crystal  space group  method  result
LiAgH2  R-3m  PBE+D3  conventional cell volume (hexagonal axes) 123.3 Å³; number of atoms in the cell 12
NiMnIn2O6  P21/c  r2SCAN+U  unit cell volume (Z = 2) 208.2 Å³; volume per atom 10.41 Å³
Y6ScGaN8  P2/m  HSE06  volume of the unit cell (16 atoms) 215.8 Å³
wurtzite beryllium selenide  P6_3mc  PET-OMat-S (machine-learned potential)  volume of the conventional unit cell 69.56 Å³; number of formula units Z 2; volume per atom 17.39 Å³